Computed values

Crystal, Space group, Method, Remark, Result
phenacite-type Ge₃N₄, -, "PET-OMATPES (a learned potential that was trained on r2SCAN), at its own relaxed structure and not DFT's", -, unit cell volume 173.3 Å³; number of atoms in the cell 14
Mg₂B₂O₅, "P1, #1", DFT-r2SCAN, -, unit cell volume (Z = 1) 89.01 Å³
ordered YAl₀.₂₅Ga₀.₇₅O₃, "P1̄, #2", DFT-r2SCAN, -, unit cell volume 216.4 Å³; number of atoms in the cell 20
Y₂Re₂AlSb, "Amm2, #38", PET-OMat-S (machine-learned potential), -, unit cell volume (12 atoms) 255.0 Å³
Sc2Pt2Al, Immm, DFT-PBEsol, -, unit-cell volume 178.9 Å³; number of atoms in the cell 10; volume per atom 17.89 Å³
ordered Al₀.₇₅In₀.₂₅Sb, "P4̄3m, #215", DFT-r2SCAN, -, volume of the conventional unit cell 246.7 Å³; number of atoms in the cell 8; volume per atom 30.84 Å³
YAuCd, "P4/mmm, #123", PET-OMat-S (machine-learned potential), -, cell volume V 136.8 Å³; number of atoms in the cell 6
α-CuInSe₂, -, N12, -, cell volume (16 atoms) 389.2 Å³; volume per atom 24.33 Å³
ordered Sn₀.₃₁₂₅Ge₀.₆₈₇₅, "Pm, #6", DFT-PBEsol, -, volume of the unit cell 421.9 Å³; number of atoms in the cell 16
Hf₄C₃N, "R3̄m, #166", PET-OMat-S (machine-learned potential), -, "volume of the unit cell (hexagonal axes, 24 atoms) 296.1 Å³; volume per atom 12.34 Å³"
Sc₂Ti₂C₃, "C2/m, #12", DFT-r2SCAN, -, unit cell volume (Z = 2) 182.0 Å³
V2MoCl7, Cc, r2SCAN+U+rVV10, -, volume of the conventional unit cell 883.2 Å³; number of atoms in the cell 40
TaWGe, "P6̄2m, #189", DFT-r2SCAN, -, volume of the unit cell 143.9 Å³; number of atoms in the cell 9
NaCl, -, MS2, -, conventional cell volume 174.4 Å³; number of formula units Z 4
V₆RuRh₅, "P2/m, #10", DFT-r2SCAN, -, unit cell volume 161.6 Å³; number of atoms in the cell 12
wurtzite AlN, P63mc, MACE-MPA-0 (machine-learned potential), -, cell volume 42.71 Å³; number of formula units Z 2; volume per atom 10.68 Å³
SrLiBi, "P6̄m2, #187", WC, -, unit cell volume (3 atoms) 89.08 Å³
Ba₂TbNbO₆, "I4/m, #87", DFT-PBE, -, unit cell volume (20 atoms) 309.4 Å³
Sc₆NiSb₂, "P6̄2m, #189", DFT-r2SCAN, -, volume of the unit cell (9 atoms) 197.7 Å³
Ti₂AlN MAX phase, -, DFT-PBE, -, volume of the unit cell (8 atoms) 105.8 Å³
CaBe₂N₂, "I4/mcm, #140", DFT-r2SCAN, -, unit-cell volume 209.6 Å³; number of formula units Z 4; volume per atom 10.48 Å³
Sc4Li2AlGa3, Amm2, GAM, doubtful: it relaxed to a cell whose proportions differ from the given one's by over 8%, conventional cell volume 385.7 Å³; number of formula units Z 2; volume per atom 19.29 Å³
Pd₃CuIn₂, "P4/mmm, #123", DFT-PBEsol, -, unit cell volume 94.22 Å³; number of formula units Z 1
ScB₄As₅, "R3m, #160", DFT-r2SCAN, -, unit-cell volume (hexagonal axes) 467.6 Å³; number of atoms in the cell 30; volume per atom 15.59 Å³
LiInS₂, "Pna2₁, #33", DFT-r2SCAN, -, unit cell volume 366.4 Å³; number of atoms in the cell 16
Sr₂TaNO₃, "Immm, #71", DFT-PBEsol, -, unit cell volume 203.9 Å³; number of formula units Z 2
Sc₃Ta₃AlGaN₂, "Amm2, #38", DFT-PBEsol, -, unit cell volume 304.6 Å³; number of formula units Z 2; volume per atom 15.23 Å³
B2 NiAl, -, optB88-vdW, -, cell volume 24.56 Å³; number of formula units Z 1
ZrCuSn, "P6₃mc, #186", optPBE-vdW, -, unit cell volume 115.5 Å³; number of formula units Z 2; volume per atom 19.25 Å³
MnNb3O4, Pm-3n, DFT-r2SCAN, -, conventional cell volume 586.6 Å³; number of atoms in the cell 48; volume per atom 12.22 Å³
BiSbSeSTe, P2/m, PBE+D3(BJ), -, unit cell volume (Z = 2) 281.9 Å³
PbCd₂S₃, "Imm2, #44", PET-OMAD-S (machine-learned potential), -, unit cell volume (Z = 2) 332.2 Å³; volume per atom 27.68 Å³